DFT results

* Ru5Fe3Ir [Imm2, #44]: DFT-r2SCAN (remark: doubtful) volume of the conventional unit cell (Z = 2) 236.8 Å³
* spinel tricobalt tetrasulfide: HSE06+D3 volume of the conventional unit cell (56 atoms) 840.6 Å³
* Ra3SbO [Pm-3m, #221]: r²SCAN+rVV10 volume of the conventional unit cell 170.9 Å³, number of atoms in the cell 5, volume per atom 34.19 Å³
* V2Nb4C3 [P31m, #157]: DFT-r2SCAN volume of the conventional unit cell (9 atoms) 117.6 Å³
* RuScFeO5 [P2_1/c, #14]: r²SCAN+U volume of the conventional unit cell 329.0 Å³, number of atoms in the cell 32
* Li2MgPb [P63/mmc]: DFT-PBE volume of the conventional unit cell (8 atoms) 182.6 Å³, volume per atom 22.82 Å³
* NbCuCO5 [P-1, #2]: r²SCAN+rVV10 volume of the conventional unit cell 689.3 Å³, number of formula units Z 8
* A15 triniobium aluminide: HSE06+D3 volume of the conventional unit cell (Z = 2) 130.9 Å³
* V2Cs5As4 [I222, #23]: r²SCAN+rVV10 volume of the conventional unit cell 827.4 Å³, number of formula units Z 2, volume per atom 37.61 Å³
* Ag2LiSbS4 [Pmn2_1, #31]: DFT-r2SCAN volume of the conventional unit cell 376.3 Å³, number of formula units Z 2
* Bi2OS2 [Ibam, #72]: DFT-PBEsol volume of the conventional unit cell 424.7 Å³, number of formula units Z 4
* GaB [R3m, #160]: DFT-HSE06 volume of the conventional unit cell (hexagonal axes) 146.7 Å³, number of formula units Z 6